Calculated properties

Within r2SCAN, rhombohedral samarium oxyfluoride is found to have an average self-force constant of Sm of 234 N/m, an average self-force constant of O of 176 N/m and an average self-force constant of F of 92 N/m.
Within r2SCAN, Ba3Nb2O18P4 (P-1) is found to have an average self-force constant of Ba of 80 N/m, an average self-force constant of Nb of 593 N/m, an average self-force constant of P of 1005 N/m and an average self-force constant of O of 328 N/m.
CdSiN2 (I-42d) was studied in r2SCAN, where its average self-force constant of Cd equals 140 N/m, its average self-force constant of Si equals 527 N/m and its average self-force constant of N equals 349 N/m.
NiP2S6 (C2) was studied in r²SCAN+rVV10, where its average self-force constant of Ni equals 192 N/m, its average self-force constant of P equals 370 N/m and its average self-force constant of S equals 151 N/m.
gamma-Si3N4 (Fd-3m) was studied in r2SCAN, where its average self-force constant of Si equals 472 N/m and its average self-force constant of N equals 423 N/m.
Within r2SCAN, Al2Zn5S8 (I-4m2) is found to have an average self-force constant of Zn of 112 N/m, an average self-force constant of Al of 201 N/m and an average self-force constant of S of 157 N/m.
Within r2SCAN, arsenopyrite-type RuSbS is found to have an average self-force constant of Ru of 291 N/m, an average self-force constant of Sb of 194 N/m and an average self-force constant of S of 204 N/m.
Er2Cs3I9 (P63/mmc) was studied in r²SCAN+rVV10, where its average self-force constant of Cs equals 11 N/m, its average self-force constant of Er equals 128 N/m and its average self-force constant of I equals 49 N/m.
Within r²SCAN+U, V3MgY4O12 (P-1) is found to have an average self-force constant of Y of 215 N/m, an average self-force constant of Mg of 193 N/m, an average self-force constant of V of 346 N/m and an average self-force constant of O of 191 N/m.
Within r2SCAN, WPtCuO6 (Pc) is found to have an average self-force constant of Cu of 169 N/m, an average self-force constant of Pt of 671 N/m, an average self-force constant of W of 526 N/m and an average self-force constant of O of 249 N/m.
molybdenum pentafluoride (MoF5) (C2/m) was studied in r²SCAN+U+rVV10, where its average self-force constant of Mo equals 765 N/m and its average self-force constant of F equals 176 N/m.
Within r²SCAN+rVV10, AlCuGeTe4 (I-4) is found to have an average self-force constant of Cu of 64 N/m, an average self-force constant of Al of 135 N/m, an average self-force constant of Ge of 158 N/m and an average self-force constant of Te of 113 N/m.